Simulation summary

* α-lithium pentaferrite, at a temperature of 600 K: r2SCAN+U median free path of the heat carriers 55 nm, κ-weighted median phonon speed 4.2 km/s, κ-weighted median phonon relaxation time 13 ps
* SrPtIrO6 (P312), at a temperature of 600 K: r²SCAN median free path of the heat carriers 14 nm, κ-weighted median phonon speed 2.3 km/s, κ-weighted median phonon relaxation time 6.1 ps
* LaInS3 (Pnma), at 600 K: r²SCAN median free path of the heat carriers 7.5 nm, κ-weighted median phonon speed 2.4 km/s, κ-weighted median phonon relaxation time 2.9 ps
* ordered Hf0.5Ti0.5O2 (P2_12_12), at a temperature of 600 K: r²SCAN median free path of the heat carriers 14 nm, κ-weighted median phonon speed 2.9 km/s, κ-weighted median phonon relaxation time 3.7 ps
* LiGaGe-type lithium zinc antimonide, at a temperature of 300 K: r²SCAN median free path of the heat carriers 11 nm, κ-weighted median phonon speed 2.1 km/s, κ-weighted median phonon relaxation time 4.6 ps
* LiCa3OsO6 (R-3c), at a temperature of 300 K: r²SCAN median free path of the heat carriers 20 nm, κ-weighted median phonon speed 3.3 km/s, κ-weighted median phonon relaxation time 5.6 ps
* Na3AlP2 (Ibam), at a temperature of 300 K: r²SCAN median free path of the heat carriers 4.0 nm, κ-weighted median phonon speed 2.4 km/s, κ-weighted median phonon relaxation time 1.9 ps
* Sr2MgSb2 (Cmc2_1), at a temperature of 300 K: r2SCAN+rVV10 median free path of the heat carriers 22 nm, κ-weighted median phonon speed 1.8 km/s, κ-weighted median phonon relaxation time 11 ps
* GaSi3C3N (Pm), at a temperature of 300 K: r²SCAN median free path of the heat carriers 840 nm, κ-weighted median phonon speed 5.9 km/s, κ-weighted median phonon relaxation time 120 ps
* Ba2SrCaSe4 (P2/m), at a temperature of 300 K: r2SCAN+rVV10 median free path of the heat carriers 36 nm, κ-weighted median phonon speed 1.9 km/s, κ-weighted median phonon relaxation time 17 ps
* Ni3PdSi4 (P21/m), at 600 K: r²SCAN median free path of the heat carriers 19 nm, κ-weighted median phonon speed 3.6 km/s, κ-weighted median phonon relaxation time 4.8 ps
* wurtzite zinc monoselenide (P6_3mc), at a temperature of 300 K: r²SCAN median free path of the heat carriers 100 nm, κ-weighted median phonon speed 2.2 km/s, κ-weighted median phonon relaxation time 39 ps
* BP3N6 (P21/c), at 600 K: r²SCAN median free path of the heat carriers 110 nm, κ-weighted median phonon speed 5.9 km/s, κ-weighted median phonon relaxation time 17 ps
* TlCuZrS3 (Cmcm), at a temperature of 300 K: r²SCAN median free path of the heat carriers 5.1 nm, κ-weighted median phonon speed 2.7 km/s, κ-weighted median phonon relaxation time 2.1 ps
* RbYS4 (P4/nbm), at a temperature of 300 K: r²SCAN median free path of the heat carriers 15 nm, κ-weighted median phonon speed 2.5 km/s, κ-weighted median phonon relaxation time 6.3 ps
* strontium lutetium oxide (Pnma), at a temperature of 300 K: r²SCAN median free path of the heat carriers 32 nm, κ-weighted median phonon speed 2.6 km/s, κ-weighted median phonon relaxation time 11 ps